Calculated properties

formula	space group	theory	result
Y3Co4Ga4	I-43m	DFT-r2SCAN	energy above hull 78 meV/atom; cohesive energy 4.29 eV/atom; states at Fermi level 0.66 per eV per atom; unenhanced Sommerfeld coefficient 17.3 mJ/(mol K²); density 6.74 g/cm³
Ba<sub>3</sub>GaI<sub>2</sub>	C2/m	r2SCAN+rVV10	energy above hull 39 meV/atom; cohesive energy 3.33 eV/atom; states at Fermi level 0.36 per eV per atom; unenhanced Sommerfeld coefficient 5.04 mJ/(mol K²); density 4.66 g/cm³; formation energy with spin-orbit coupling -1.221 eV/atom
LuIrSn	P-62m	DFT-r2SCAN	energy above hull 0.0 meV/atom; cohesive energy 5.79 eV/atom; states at Fermi level 0.56 per eV per atom; unenhanced Sommerfeld coefficient 3.99 mJ/(mol K²); density 13.3 g/cm³; formation energy with spin-orbit coupling -0.880 eV/atom
BaSrZn2	R3m	r2SCAN+rVV10	energy above hull 0.0 meV/atom; cohesive energy 2.07 eV/atom; states at Fermi level 0.68 per eV per atom; unenhanced Sommerfeld coefficient 6.40 mJ/(mol K²); density 4.06 g/cm³